DFT results

YNiB4 [I4/mmm] / r2SCAN / rms displacement of Y along c at 298 K 0.062 Å / rms thermal displacement of Y atoms normal to the c axis at 298 K 0.062 Å / rms displacement of Ni along c at 298 K 0.065 Å / rms thermal displacement of Ni atoms normal to the c axis at 298 K 0.053 Å / rms displacement of B along c at 298 K 0.060 Å / rms thermal displacement of B atoms normal to the c axis at 298 K 0.065 Å
La2SiO5 [C2/c] / r2SCAN / RMS atomic displacement (O, a axis, 298 K) 0.106 Å / u_rms(O) along b at 298 K 0.107 Å / rms displacement of O along c at 298 K 0.104 Å
6H-Ba3ZnRu2O9 / r2SCAN / rms displacement of O along c at 298 K 0.092 Å / rms thermal displacement of O atoms normal to the c axis at 298 K 0.092 Å
Ba2Mn2Bi2O [P63/mmc] / r²SCAN+rVV10 / rms displacement of Ba along c at 298 K 0.104 Å / rms thermal displacement of Ba atoms normal to the c axis at 298 K 0.107 Å / rms displacement of Mn along c at 298 K 0.095 Å / rms thermal displacement of Mn atoms normal to the c axis at 298 K 0.108 Å / rms displacement of Bi along c at 298 K 0.109 Å / rms thermal displacement of Bi atoms normal to the c axis at 298 K 0.098 Å